{"formula": "GaInO3 II", "xc": "r2SCAN", "unit cell volume (10 atoms) [Å³]": 115.4}
{"formula": "Ti-Co compound Ti3Co", "sg": "Immm", "xc": "HSE06", "unit cell volume [Å³]": 117.6, "number of formula units Z": 2}